DFT results

[r2SCAN+rVV10] C2/c LaNbO4(110) on P63mc CdS(11-20): work of separation = 0.669 J/m², shortest distance across = 2.19 Å, interface dipole = -1.14 eV
[hybrid DFT (HSE06)] triclinic C6H4CuN5 (space group P-1), (011) surface, terminated by half a layer of H over H, from the bulk band edges: surface electron affinity = 1.81 eV
[r2SCAN+rVV10] orthorhombic Rb2Au2ZrTe4 (space group C222): nearest neighbours (Au–Te) = 2.77 Å, nearest neighbours (Zr–Te) = 2.77 Å, nearest neighbours (Rb–Te) = 3.78 Å
[hybrid DFT (HSE06)] alpha-Al2O3 (space group R-3c), Cl on O's site next to Y on Al's site (remark: shallow levels aren't counted): highest stable charge = 2 e
[DFT (r2SCAN)] hexagonal LaY5In3 (space group P6_3/mcm): nearest neighbours (Y–In) = 3.09 Å, nearest neighbours (La–La) = 3.41 Å, nearest neighbours (Y–Y) = 3.41 Å
[DFT (r2SCAN)] In7GaSi8O28 (space group C2), (100) surface: surface ionization energy = 8.11 eV
[r2SCAN+SOC] orthorhombic Ti6Mn5Rh (space group Immm): magnetic anisotropy constant = 0.021 MJ/m³, magnetic anisotropy energy = 0.0042 meV per magnetic atom, spin magnetisation = 0.23 T
[r2SCAN+rVV10] triclinic C16H26Cl4N2O8Pt (space group P-1): mean Bader basin volume (N) = 8.4 Å³, mean Bader basin volume (H) = 4.4 Å³, mean Bader basin volume (Pt) = 21.0 Å³, mean Bader basin volume (C) = 8.5 Å³, mean Bader basin volume (O) = 17.3 Å³, mean Bader basin volume (Cl) = 27.6 Å³
[MACE-MPA-0 (machine-learned potential)] orthorhombic TiMnSb (space group Pnma): volume = 17.4 Å³/atom
[DFT (r2SCAN)] trigonal TlGeSbO6 (space group P-31c): hole mass (in the ab plane) = 16 m_e, hole mass (along c) = 1.8 m_e
[hybrid DFT (HSE06)] cubic LiRh2Ga (space group Fm-3m), lattice parameters set to LiRh2Al values: lowest optical phonon at the zone centre (negative if imaginary) = 192.2 cm⁻¹
[r2SCAN+rVV10] single-layer GeS/TiN(110) interface (remark: the sheet didn't stay whole): unrelaxed work of separation = 3.035 J/m², spacing = 2.057 Å, work function of the contact = 3.056 eV, change of vacuum level on adding the sheet = 1.495 eV
[r2SCAN+rVV10] amorphous Zn0.79In0.13Mg0.08Ox (remark: a learned potential made the glass): density = 5.59 g/cm³
[r2SCAN+U+rVV10] rhombohedral In2GaCrCl6 (space group R-3): energy above hull = 78 meV/atom, density = 3.61 g/cm³
[r2SCAN+rVV10] triclinic C16H12F3NO4S (space group P-1): nearest neighbours (C–H) = 1.08 Å, nearest neighbours (C–O) = 1.21 Å, nearest neighbours (C–F) = 1.34 Å, nearest neighbours (C–C) = 1.38 Å, nearest neighbours (C–N) = 1.39 Å, nearest neighbours (O–S) = 1.43 Å
[hybrid DFT (HSE06)] anduoite (ruthenium diarsenide): theoretical least direct gap = 1.57 eV, theoretical band gap with spin-orbit coupling = 0.97 eV [experimental value: optical gap 0.8 eV (300 K, direct, approximate)]
[DFT (r2SCAN)] tetragonal LaRhH2 (space group P4/mmm): field gradient Vzz (H) = 0.43 ×10²¹ V/m², field gradient's asymmetry (H) = 0.09, quadrupole coupling size (H) = 0.030 MHz, highest NQR line (H) = 0.023 MHz
[r2SCAN+U] monoclinic FrGdMo2O8 (space group P2/c): formation energy = -2.52 eV/atom
[r2SCAN+rVV10] amorphous SiCNH (atomic ratio Si:C:N:H = 13:43:15:29, mass density 1.940 g cm⁻³) (remark: a learned potential made the glass): Cahill-Pohl minimum thermal conductivity at 300 K = 1.5 W/(m K), Cahill-Pohl minimum thermal conductivity at high temperature = 2.1 W/(m K), longitudinal speed of sound = 7.85 km/s, transverse speed of sound = 4.50 km/s
[HISS] rhombohedral FeIn2SnO6 (space group R-3), non-spin-polarized (remark: doubtful): theoretical band gap = 1.16 eV
[DFT (r2SCAN)] CoRh4Zn2Ge (space group P4/mmm): field gradient Vzz (Co) = -13.4 ×10²¹ V/m², field gradient's asymmetry (Co) = 0.00, quadrupole coupling size (Co) = 136 MHz, highest NQR line (Co) = 29.1 MHz, field gradient Vzz (Rh) = 1.68 ×10²¹ V/m², field gradient's asymmetry (Rh) = 0.01
[DFT (r2SCAN)] rhombohedral Ca2PI (space group R-3m), (10-14) surface: surface energy = 0.44 J/m2
[HSE06 with spin-orbit coupling where it matters, over all directions] orthorhombic perovskite neodymium indate (remark: without spin-orbit coupling): electron effective mass = 0.40 m_e
[hybrid DFT (HSE06)] cubic Be3ZnSe4 (space group P-43m), pressure: 2.5 GPa: theoretical smallest direct gap = 3.492 eV
[r2SCAN+rVV10] rhombohedral Ba2Pd2Ga (space group R-3m): resistivity times mean free path along worst axis = 56.5 ×10⁻¹⁶ Ω m², spin polarisation of current = 5 %
[DFT (r2SCAN)] tetragonal GdCu2ScO2Se2 (space group P4mm): hole mass (in the ab plane) = 0.60 m_e, hole mass (along c) = 2.7 m_e
[hybrid DFT (HSE06)] tetragonal PdAlCr4S8 (space group I-4m2): electronic permittivity = 9.09, refractive index = 3.02, birefringence = 0.130, reflectance below the gap = 0.252, electronic polarisability = 43.4 Å³ per formula unit
[DFT (r2SCAN)] cubic Ba3CaNi (space group Pm-3m): states at the Fermi level per eV per atom of its element (Ba 5d) = 0.65, states at the Fermi level per eV per atom of its element (Ca 3d) = 0.52, states at the Fermi level per eV per atom of its element (Ni 3d) = 0.12
[DFT (r2SCAN)] Er5Ir4Si10 (space group P4/mbm): electrons per atom (filled shells, Er 5d) = 2.3, band centre from the Fermi level (filled shells, Er 5d) = -3.16 eV, electrons per atom (filled shells, Ir 5d) = 8.1, band centre from the Fermi level (filled shells, Ir 5d) = -3.67 eV, electrons per atom (filled shells, Si 3p) = 2.8, band centre from the Fermi level (filled shells, Si 3p) = -3.64 eV
[r2SCAN and r2SCAN+rVV10] triclinic Se2F (space group P1): electronic permittivity = 7.23, ionic permittivity = 5.88, refractive index = 2.69, birefringence = 1.419, reflectance below the gap = 0.210, electronic polarisability = 10.7 Å³ per formula unit
[DFT (r2SCAN)] rhombohedral GaCrV3Se8 (space group R3m): hole mass (in the ab plane) = 2.3 m_e, hole mass (along c) = 2.5 m_e
[hybrid DFT (HSE06)] La2SeS2 (space group P-3m1): lattice thermal conductivity along a at 300 K by the Boltzmann equation in HSE06 = 2.54 W/(m K), lattice thermal conductivity along b at 300 K by the Boltzmann equation in HSE06 = 2.54 W/(m K), lattice thermal conductivity along c at 300 K by the Boltzmann equation in HSE06 = 2.71 W/(m K), free path beyond which half of the heat is carried at 300 K by the Boltzmann equation in HSE06 = 16.7 nm, mean lattice thermal conductivity with one isotope of each element at 300 K by the Boltzmann equation in HSE06 = 2.61 W/(m K), share of the heat-carrying phonons' scattering that is by four-phonon collisions in HSE06 at 300 K = 10 %